Calculated properties

## Co4Pd in R-3m
PBEsol+DMFT results
electronic heat capacity coefficient γ: 76.50 mJ/(mol K²)

## GaAu in Pnma
r2SCAN results
specific heat at 300 K: 0.190 J/(g K)
electrons part of heat capacity: 0.4 J/(mol K)

## ZnNa2Si2O6 in Fdd2
r2SCAN results
vibrational entropy (50 K): 13 J/(mol K)
vibrational entropy (100 K): 52 J/(mol K)
vibrational entropy (200 K): 134 J/(mol K)
vibrational entropy (298 K): 202 J/(mol K)
vibrational entropy (600 K): 358 J/(mol K)
vibrational entropy (1000 K): 487 J/(mol K)

## SnNbS2Se2 in P-3m1
PBEsol+DMFT results
electronic heat capacity coefficient γ: 6.738 mJ/(mol K²)

## PtTiO4 in I41md
r2SCAN results
isochoric heat capacity (50 K): 12.0 J/(mol K)
isochoric heat capacity (100 K): 39.0 J/(mol K)
isochoric heat capacity (200 K): 82.2 J/(mol K)
isochoric heat capacity (298 K): 108.6 J/(mol K)
isochoric heat capacity (600 K): 136.8 J/(mol K)
isochoric heat capacity (1000 K): 144.6 J/(mol K)

## AlZnSbTe in R3m
r2SCAN+rVV10 results
isochoric heat capacity (50 K): 36.4 J/(mol K)
isochoric heat capacity (100 K): 64.4 J/(mol K)
isochoric heat capacity (200 K): 86.8 J/(mol K)
isochoric heat capacity (298 K): 93.2 J/(mol K)
isochoric heat capacity (600 K): 98.0 J/(mol K)
isochoric heat capacity (1000 K): 99.2 J/(mol K)

## Ir2TiGe in Fm-3m, same cell size and shape as FeIr2Ge
PBEsol+DMFT results
electronic heat capacity coefficient γ: 16.384 mJ/(mol K²)

## InPt2Zr2Sb in I-42d
r2SCAN results
vibrational entropy (50 K): 21.0 J/(mol K)
vibrational entropy (100 K): 73.8 J/(mol K)
vibrational entropy (200 K): 158.4 J/(mol K)
vibrational entropy (298 K): 214.2 J/(mol K)
vibrational entropy (600 K): 316.2 J/(mol K)
vibrational entropy (1000 K): 392.4 J/(mol K)

## Ba2PdZn3Ga4 in P-4m2
r2SCAN results
energy above hull: 53 meV/atom
cohesive energy: 2.84 eV/atom
states at Fermi level: 0.39 per eV per atom
unenhanced Sommerfeld coefficient: 9.1 mJ/(mol K²)
density: 6.50 g/cm³

## Ni2Ir7 in P-31m, same cell size and shape as Co7Ni2
PBEsol+DMFT results
electronic heat capacity coefficient γ: 17.865 mJ/(mol K²)

## gray antimony (Sb)
r2SCAN+rVV10 results
vibrational entropy (50 K): 8.0 J/(mol K)
vibrational entropy (100 K): 20.0 J/(mol K)
vibrational entropy (200 K): 35.5 J/(mol K)
vibrational entropy (298 K): 45.1 J/(mol K)
vibrational entropy (600 K): 62.4 J/(mol K)
vibrational entropy (1000 K): 75.1 J/(mol K)
measured: standard entropy 45.69 J/(mol K) (metal, 298 K)

## Pd2BiO4 in P-1
r2SCAN results
energy above hull: 0.0 meV/atom
cohesive energy: 3.98 eV/atom
states at Fermi level: 0.26 per eV per atom
unenhanced Sommerfeld coefficient: 4.20 mJ/(mol K²)
density: 8.93 g/cm³
formation energy with spin-orbit coupling: -0.801 eV/atom

## InCo2La8 in C2/m
r2SCAN results
energy above hull: 63 meV/atom
cohesive energy: 4.06 eV/atom
states at Fermi level: 0.95 per eV per atom
unenhanced Sommerfeld coefficient: 24.5 mJ/(mol K²)
density: 6.76 g/cm³

## Ti5Co8Ir2In5 in I4/m, double counting: fixed, bands: r2scan, kelvin: 600
r2SCAN+DMFT at 600 K with a fixed double counting results
magnetic ions' share of the states at the poorer edge of the gap by DMFT, taken as 0 if there is no gap or a wide band sets it: 0.00 %
electronic heat capacity coefficient by DMFT: 116 mJ/(mol K²)

## Nb2S in P4/nmm
PBEsol+DMFT results
electronic heat capacity coefficient γ: 5.913 mJ/(mol K²)

## Co2Pt in P-3m1, +2% biaxial strain in the (0001) plane
PBEsol+DMFT results
electronic heat capacity coefficient γ: 56.58 mJ/(mol K²)

## Al2Sc in P63/mmc
r2SCAN results
energy above hull: 0.0 meV/atom
cohesive energy: 4.27 eV/atom
states at Fermi level: 0.51 per eV per atom
unenhanced Sommerfeld coefficient: 3.57 mJ/(mol K²)
density: 3.05 g/cm³
measured: Al2Sc (Fd-3m): density 3.017 g/cm³ (X-ray density)

## Co3MnHf4 in Pmmm
r2SCAN results
energy above hull: 38 meV/atom
cohesive energy: 5.66 eV/atom
states at Fermi level: 0.36 per eV per atom
unenhanced Sommerfeld coefficient: 6.72 mJ/(mol K²)
density: 12.47 g/cm³
formation energy with spin-orbit coupling: -0.318 eV/atom

## CaLaPd4In2 in P-6m2
r2SCAN results
energy above hull: 14 meV/atom
cohesive energy: 4.19 eV/atom
states at Fermi level: 0.51 per eV per atom
unenhanced Sommerfeld coefficient: 9.60 mJ/(mol K²)
density: 8.10 g/cm³

## RbZn3(CO3)4 in R32
r2SCAN results
energy above hull: 84 meV/atom
cohesive energy: 4.98 eV/atom
states at Fermi level: 0.29 per eV per atom
unenhanced Sommerfeld coefficient: 13.6 mJ/(mol K²)
density: 3.93 g/cm³

## In3CoSc3Ge2 in P-62m
r2SCAN results
energy above hull: 76 meV/atom
cohesive energy: 4.06 eV/atom
states at Fermi level: 0.30 per eV per atom
unenhanced Sommerfeld coefficient: 6.30 mJ/(mol K²)
density: 6.55 g/cm³

## Rh2CeSi2 in I4/mmm
r2SCAN results
energy above hull: 0.0 meV/atom
cohesive energy: 5.96 eV/atom
states at Fermi level: 0.66 per eV per atom
unenhanced Sommerfeld coefficient: 7.80 mJ/(mol K²)
density: 7.91 g/cm³
measured: Sommerfeld coefficient 22.8 mJ/(mol K²) (specific heat)

## RuIrCu in P4/nmm
r2SCAN results
energy above hull: 77 meV/atom
cohesive energy: 5.73 eV/atom
states at Fermi level: 0.74 per eV per atom
unenhanced Sommerfeld coefficient: 5.25 mJ/(mol K²)
density: 15.01 g/cm³
formation energy with spin-orbit coupling: 0.036 eV/atom

## Ga3Ir4MgY2 in P-4m2
r2SCAN results
energy above hull: 38 meV/atom
cohesive energy: 5.44 eV/atom
states at Fermi level: 0.42 per eV per atom
unenhanced Sommerfeld coefficient: 10.0 mJ/(mol K²)
density: 10.78 g/cm³
formation energy with spin-orbit coupling: -0.727 eV/atom